First-principles data

crystal  system  theory  remark  σ of ε(0/-1) − E_VBM over sites [eV]
amorphous indium-gallium-zinc-oxygen (14.3 at.% In, 14.3 at.% Ga, 14.3 at.% Zn and 57.1 at.% O)  Na atom occupying a Zn site  HSE  this method failed its lab check; a learned potential made the glass  0.17